Simulation summary

Compound; Space group; Method; Cell volume (hexagonal axes) [Å³]; Number of formula units Z; Volume per atom [Å³]
Al₅N₃PSb; R3m, rhombohedral; PET-OMAD-S (machine-learned potential); 441.3; 3; 14.71